Calculated properties

| crystal | case | functional | remark | effective U for charge state +1 [eV] |
|---|---|---|---|---|
| amorphous Si4O5N2 | N vacancy, mean over sites | HSE06 hybrid DFT | this method failed its lab check in oxides; a learned potential made the glass; HSE06 spreads holes too much in silica; only 3 of 6 sites gave a value | 3.29 |